orthorhombic Ge2B2As4O13 (space group Pba2)
functional: a learned potential, on a structure that the potential relaxed and DFT didn't
V_MLIP (MLIP-relaxed geometry, not DFT-relaxed): 15.73 Å3/atom
MLFF formation energy E_form of the MLFF-optimised structure without DFT re-optimisation: -1.804 eV per atom
ML-potential decomposition energy (negative if stable, structure relaxed by the potential and not by DFT): 67 meV per atom